DFT (r2SCAN) predicts that VNi6 (R-3m) has a bulk resistivity times mean free path along the axis where the product is largest of 13.3 ×10⁻¹⁶ Ω m². DFT (r2SCAN) predicts that Zr3Mn7Fe2 (R-3m) has a bulk resistivity times mean free path along the axis where the product is largest of 21.9 ×10⁻¹⁶ Ω m² and a current spin polarization of 18 %. r2SCAN+rVV10 gives Sr2InGeTe5 (Cmc21) a bulk resistivity times mean free path along the axis where the product is largest of 372 ×10⁻¹⁶ Ω m². DFT (r2SCAN) predicts that MgPd2Ag2 (C2/m) has a bulk resistivity times mean free path along the axis where the product is largest of 11.3 ×10⁻¹⁶ Ω m². DFT (r2SCAN) gives ErCoIn5 (P4/mmm) a bulk resistivity times mean free path along the axis where the product is largest of 27.7 ×10⁻¹⁶ Ω m². r2SCAN+rVV10 gives AgTe2 (Pnnm) a bulk resistivity times mean free path along the axis where the product is largest of 21.3 ×10⁻¹⁶ Ω m². DFT (r2SCAN) gives ordered Ba0.5Sr0.5In3 (Pmm2) a bulk resistivity times mean free path along the axis where the product is largest of 101 ×10⁻¹⁶ Ω m². DFT (r2SCAN) predicts that Sr3Pd2As4 (C2/m) has a bulk resistivity times mean free path along the axis where the product is largest of 66.5 ×10⁻¹⁶ Ω m². DFT (r2SCAN) gives Dy2Al3Si2 (C2/m) a bulk resistivity times mean free path along the axis where the product is largest of 22.6 ×10⁻¹⁶ Ω m². DFT (r2SCAN) gives YAuSi (Pmmm) a bulk resistivity times mean free path along the axis where the product is largest of 30.2 ×10⁻¹⁶ Ω m². DFT (r2SCAN) gives Hf2FeCoIr2Al2 (P-4m2) a bulk resistivity times mean free path along the axis where the product is largest of 42.3 ×10⁻¹⁶ Ω m². DFT (r2SCAN) gives LaScMg6 (P4/mmm) a bulk resistivity times mean free path along the axis where the product is largest of 17.3 ×10⁻¹⁶ Ω m². DFT (r2SCAN) predicts that Hf4Ti3Nb (Pmm2) has a bulk resistivity times mean free path along the axis where the product is largest of 23.6 ×10⁻¹⁶ Ω m². DFT (r2SCAN) gives VRu5Ga4 (P4/mmm) a bulk resistivity times mean free path along the axis where the product is largest of 34.3 ×10⁻¹⁶ Ω m². DFT (r2SCAN) predicts that Sc3Mg4Pd4 (Immm) has a bulk resistivity times mean free path along the axis where the product is largest of 17.2 ×10⁻¹⁶ Ω m². r2SCAN+rVV10 gives Ba5AsI5 (C2/m) a bulk resistivity times mean free path along the axis where the product is largest of 68.5 ×10⁻¹⁶ Ω m². DFT (r2SCAN) predicts that In2Ga8Al (P4/mmm) has a bulk resistivity times mean free path along the axis where the product is largest of 11.7 ×10⁻¹⁶ Ω m². DFT (r2SCAN) gives BaY2Mg3 (P4/mmm) a bulk resistivity times mean free path along the axis where the product is largest of 31.1 ×10⁻¹⁶ Ω m². DFT (r2SCAN) gives Y6CP2Se3 (C2/m) a bulk resistivity times mean free path along the axis where the product is largest of 29.9 ×10⁻¹⁶ Ω m². DFT (r2SCAN) gives Pd4Pt2In (C2/m) a bulk resistivity times mean free path along the axis where the product is largest of 15.4 ×10⁻¹⁶ Ω m². DFT (r2SCAN) predicts that BaIrAl3 (Imma) has a bulk resistivity times mean free path along the axis where the product is largest of 65.9 ×10⁻¹⁶ Ω m². DFT (r2SCAN) predicts that La12RuIr6 (R-3) has a bulk resistivity times mean free path along the axis where the product is largest of 47.8 ×10⁻¹⁶ Ω m². DFT (r2SCAN) gives MgRu3B4 (Cmcm) a bulk resistivity times mean free path along the axis where the product is largest of 55.8 ×10⁻¹⁶ Ω m². DFT (r2SCAN) gives Pt2Cu3Au3 (Immm) a bulk resistivity times mean free path along the axis where the product is largest of 11.4 ×10⁻¹⁶ Ω m².